Simulation summary

According to r2SCAN+rVV10, rock-salt EuS (100) (terminated by EuS over EuS) has an average surface stress (f_xx + f_yy)/2 (positive in tension) of 0.6 N/m.
According to DFT (r2SCAN), Sr3Ag4Zn4 (space group Immm, #71) has a real relative permittivity (n² − k²) at 633 nm of -14 and an ε″(633 nm) of 9.0.
At the hybrid DFT (HSE06) level, CuMgNiF6 (space group P42nm) shows a theoretical minimum direct energy gap of 4.30 eV.
At the DFT (r2SCAN) level, Sc2HfPd3 (space group Cmmm, #65) shows a free-carrier plasma energy without interband screening of 5.44 eV, a smallest principal Drude plasma energy ħω_p of 4.74 eV, a lowest plasmon energy of 11.34 eV, a −Re(ε)/Im(ε) at a wavelength of 633 nm of 0.76, a solar absorptance α_s (opaque) of 40 % and a daylight transmittance of a 10 nm film of 56 %.
According to DFT (r2SCAN), Rh3Zn8 (space group C2/m, #12) has an ε″ (interband, 0.5 eV) of 68, an ε″ (interband, 0.75 eV) of 44, an ε″ (interband, 1 eV) of 28, an ε″ (interband, 1.25 eV) of 23, an ε″ (interband, 1.5 eV) of 18 and an ε″ (interband, 2 eV) of 14.
According to r2SCAN + spin-orbit coupling, Ga4GeSb2Se (space group I-42m, #121) (remark: The undoped crystal's own electrons and holes change the coefficient by 10 μV/K or more up to 10¹⁹ per cm³ at 600 K and up to 10¹⁹ at 900 K, and the second set's often at heavier doping and lower temperature too. Those values, of which some even have their sign reversed, hang on the gap, and on giving electrons and holes the same relaxation time. r2SCAN usually makes a gap too narrow. HSE06 gives these bands a gap of 0.58 eV) has an undoped electrical conductivity over relaxation time at room temperature of 0.010 ×10¹⁸ per Ω m s, an undoped electrical conductivity over relaxation time at 600 K of 0.31 ×10¹⁸ per Ω m s and an undoped electrical conductivity over relaxation time at 900 K of 1.3 ×10¹⁸ per Ω m s.
At the vdW-DF-cx level, a neutral Sn-on-Pt antisite (Sn_Pt) (site 1 of 2) in a sheet of SnPt3S8 (periodic cell with 36 atoms) shows an IP of 6.31 eV.
At the r2SCAN+D3(BJ)-ATM level, BaCaBiSbO6 (space group R3) shows a static relative permittivity of 22.9.
At the hybrid DFT (HSE06) level, F on O's site next to a vacancy of O in monoclinic ZrO2 (space group P21/c) shows a (+2/+3) CTL above the VBM of 3.55 eV, a (+2/+3) CTL below the CBM of 1.65 eV, a (+1/+2) CTL above the VBM of 3.81 eV, a (+1/+2) CTL below the CBM of 1.40 eV, a (0/+1) CTL above the VBM of 4.70 eV and a donor ionization energy (0/+1) of 0.51 eV.
At the r2SCAN+rVV10 level, C8HN4O2Rb (space group P21/c) shows an energy above the hull (EAH) of 286 meV/atom, a cohesion energy of 5.80 eV/atom and a volumetric mass density of 2.14 g/cm^3.
At the r2SCAN+rVV10 level, Cs3Np3SnSe8 (space group R-3m, #166) shows a DOS at E_F with SOC of 0.32 per eV per atom.
At the DFT (r2SCAN) level, Ru4RhPt3 (110) (space group P4mm, #99) (5.7 Å slab) shows a γ_surf of 2.75 J/m2.
According to DFT (r2SCAN), LaNi6As4 (space group P-6m2, #187) has a mean atomic volume of 14.2 A^3/atom.
At the r2SCAN+U level, Ba3CaFe2O9 (space group P63/mmc) shows an elastic tensor component C11 of 193 GPa, an elastic tensor component C12 of 69.5 GPa, an elastic tensor component C13 of 68.6 GPa, an elastic tensor component C33 of 202 GPa and an elastic tensor component C44 of 50.5 GPa.
According to HSE06 + spin-orbit coupling, mobile holes (h⁺) in NaTl-type NaIn has a Seebeck coefficient (1e+18 cm⁻³ doping, 600 K) of -26 μV K⁻¹, a Seebeck coefficient (1e+19 cm⁻³ doping, 600 K) of -26 μV K⁻¹, a Seebeck coefficient (1e+20 cm⁻³ doping, 600 K) of -24 μV K⁻¹ and a Seebeck coefficient (1e+21 cm⁻³ doping, 600 K) of 9 μV K⁻¹.
According to DFT (r2SCAN), hexagonal ZnTiO3 has a √⟨u_c²⟩ of Zn at 298 K of 0.086 Å, an rms displacement of Zn perpendicular to c at 298 K of 0.078 Å, a √⟨u_c²⟩ of Ti at 298 K of 0.069 Å, an rms displacement of Ti perpendicular to c at 298 K of 0.066 Å, a √⟨u_c²⟩ of O at 298 K of 0.081 Å and an rms displacement of O perpendicular to c at 298 K of 0.074 Å.
According to r2SCAN+rVV10 with HSE06 band edges, F-43m CdTe(110) on Fm-3m CdF2(110), fit 2 has a barrier height for holes going from CdTe to CdF2 of 4.65 eV and a barrier height for electrons going from CdF2 to CdTe of 0.720 eV.
At the DFT (r2SCAN) level, the (001) surface of ZrCu (space group P21/m) (ending in Zr over Cu) shows a γ_surf of 1.63 J/m2.
According to DFT (r2SCAN), LaBiTeO6 (space group P2_12_12_1, #19) has an E_f of -1.99 eV/atom.
At the r2SCAN+U+rVV10 level, Tl2Mn(SO4)2·6H2O (space group P2_1/c, #14) shows a phonon free energy at 50 K of 168 meV/atom, a phonon free energy at 100 K of 165 meV/atom, a phonon free energy at 200 K of 155 meV/atom, a phonon free energy at 298 K of 139 meV/atom, a phonon free energy at 600 K of 65 meV/atom and a phonon free energy at 1000 K of -77 meV/atom.
At the r2SCAN shifted to the HSE06 gap level, Li2YScS4 (space group P2/m, #10) shows a long-wavelength limit of the optical refractive index n_∞ of 2.38, an optical permittivity ε_opt of 5.68, a refractive index at 589 nm of 2.52, a long-wavelength birefringence of 0.114, an optical anisotropy Δn (589 nm) of 0.149 and a direct-transition absorption onset at α = 1 × 10⁴ cm⁻¹ of 3.71 eV.
According to r2SCAN+rVV10, Ba4TiBi4 (space group P-42_1c, #114) has a volumetric mass density of 6.18 g/cm^3, a ΔE vs. competing phases of 176 meV/atom and a cohesion energy of 3.51 eV/atom.
According to r2SCAN with HSE06 band edges, interstitial S in Ir2S3 (space group Pbcn) has an unpaired-electron count n_unp at a net charge of +2 of 0.00, an unpaired-electron count n_unp at a net charge of +1 of 1 and an unpaired-electron count n_unp at a net charge of 0 of 0.00.
At the DFT (r2SCAN) level, Sc3Hf4TiN8 (space group R-3m, #166) shows a mean atomic volume of 11.2 A^3/atom.
According to DFT (r2SCAN), CaMg2AgIn4 (space group R-3m, #166) has a lightness in the CIE L*a*b* color space of 88, a CIELAB red-green coordinate a* of 4, a b* of 0.00 and a chroma (C*_ab) of 4.
According to DFT (r2SCAN), Ca3LaP3 (space group R3c, #161) has a mean atomic volume of 24.8 A^3/atom.
At the DFT (r2SCAN) level, Mn2Pd9Sb (space group P4/mmm) (remark: metallic, and in good metals electrons carry most of the heat) shows a B/G ratio of 3.12, a longitudinal elastic wave velocity (v_l) of 4.64 km s⁻¹, a shear-wave speed c_s of 2.20 km s⁻¹, a Debye-averaged speed of sound of 2.47 km s⁻¹, a θ_Debye of 297 K and a glass limit of κ_lat of 0.82 W/m-K.
At the DFT (r2SCAN) level, SrCu2Al2 (space group P4/nmm, #129) shows an ε″ (interband, 3 eV) of 4.8 and an ε″ (interband, 5 eV) of 5.0.
At the DFT (r2SCAN) level, W2Ni8Pt (space group C2/m, #12) shows a d ln M/d ln V of 20.7 and a bulk modulus of 248 GPa.
At the r2SCAN with HSE06 band edges level, a Sr vacancy (V_Sr) in CaFe2O4-type SrIn2O4 (remark: further charges may be stable) shows a (-2/-1) CTL above the VBM of 1.18 eV and a (-2/-1) CTL below the CBM of 2.28 eV.
At the r2SCAN+rVV10 level, Cs2Rb2CdP2 (space group R-3m) shows a shortest Cd–P distance of 2.39 Å, a shortest Rb–P distance of 3.31 Å and a shortest Cs–P distance of 3.65 Å.
At the DFT (r2SCAN) level, NiAlON (space group P4/nmm, #129) shows a volume-normalized absorption cross section of a small nanosphere in water (400–700 nm) of 19 μm²/μm³ and a volume-normalized absorption cross section of a small nanosphere in water (700–1350 nm) of 8.0 μm²/μm³.